According to DFT (r2SCAN), ZrGa in I41/amd has a bare plasma frequency ω_pl of 3.25 eV, a square root of the mean-square Fermi velocity of 4.07 ×10⁵ m/s, a product of electrical resistivity ρ and carrier mean free path λ of 19.7 ×10⁻¹⁶ Ω m², a ħω_p,min of 2.16 eV, a max. plasma freq. of 3.67 eV and a ρλ product along the best axis of 15.4 ×10⁻¹⁶ Ω m². According to HSE06 + SOC, holes in MoAl5 in P6322 has a thermoelectric power (TEP) at 900 K with doping of 1e+18 per cubic centimetre of 5 μV/K, a thermoelectric power (TEP) at 900 K with doping of 1e+19 per cubic centimetre of 5 μV/K and a thermoelectric power (TEP) at 900 K with doping of 1e+20 per cubic centimetre of 5 μV/K. At the r²SCAN and r²SCAN+rVV10 level, monoclinic AgMgGaSe3 in Cm, monoclinic shows a refractive index n for polarisation along θ = 42° from z, φ = 0° from x of 2.481, a refractive index n for polarisation along θ = 48° from z, φ = 180° from x of 2.510 and a refractive index for light polarized along the b axis of 2.542. According to DFT (r2SCAN), cubic MgFeRh2 in Fm-3m, cubic has an absorptive part of the interband relative permittivity at 0.5 eV of 10, an absorptive part of the interband relative permittivity at 0.75 eV of 6.9, an absorptive part of the interband relative permittivity at 1 eV of 12, an absorptive part of the interband relative permittivity at 1.25 eV of 30, an absorptive part of the interband relative permittivity at 1.5 eV of 33 and an absorptive part of the interband relative permittivity at 2 eV of 30.